DFT results

compound	symmetry	case	theory	remark	surface electron affinity [eV]
CaBi2O6	P-31m	(11-21) surface, ending in half a plane of Bi over O, from the bulk band edges	DFT (r2SCAN)	-	5.17
stannite SnMnCu2Se4	-	(110) face, outermost layer Cu2Se2, subsurface MnSnSe2, from the bulk band edges	hybrid DFT (HSE06)	-	4.93
double perovskite PtZnLa2O6	-	(010) face, 11.4 Å film	vdW-DF	-	4.65
Cd3SSe2	P6_3mc	(10-10) face, 3.7 Å film	DFT (r2SCAN)	-	3.65
MgHf2O5	Cmcm	(110) surface, ending in 2 O over O, from the bulk band edges	hybrid DFT (HSE06)	-	1.30
SnYF7	P2_1/c	(100) face, outermost layer F, subsurface F, from the bulk band edges	hybrid DFT (HSE06)	-	4.56
RhLaSr3O6	R-3c	(10-11) face, outermost layer half a plane of Rh, subsurface O, from the bulk band edges	hybrid DFT (HSE06)	-	1.15
LiCrSi2O6	P21/c	(100) surface, ending in half a plane of O over LiCr, O, 2 O, Si, Si, 2 O, O, LiCr, 2 O and O, from the bulk band edges	r2SCAN+U	-	3.50
delafossite YCuO2	R-3m	(01-12) surface, ending in O over YCu, from the bulk band edges	hybrid DFT (HSE06)	-	1.45
MnTl2Cl2Br4	I4/mmm	(101) face, 5.7 Å film	HISS	-	6.15
ordered Cd0.5Hg0.5Te	Pnma	(001) face, 12.0 Å film	hybrid DFT (HSE06)	-	3.60
ReOF4	C2/c	(20-1) face, outermost layer F, subsurface OF, from the bulk band edges	r2SCAN+rVV10	-	5.62
CdNa2SiSe4	I-4	(100) face, 16.7 Å film	HSEsol	-	3.46
Ba8Al10O41B12	P-1	(010) face, outermost layer half a plane of Ba2O2, subsurface half a plane of Ba2O2 and B, from the bulk band edges	DFT (r2SCAN)	-	-0.35
VHf4S8Se2	Cm	sheet, 2 layers	r2SCAN+D3(BJ)	doubtful: the reference from which the result counts may be unsound	6.02
LaBN2	P-1	(001) face, outermost layer LaN, subsurface N, from the bulk band edges	DFT (r2SCAN)	-	0.49